Within DFT (r2SCAN), rhombohedral CoNi$_2$Ag in R$\bar{3}$m, No. 166 is found to have a volume of 12.3 Å³/atom.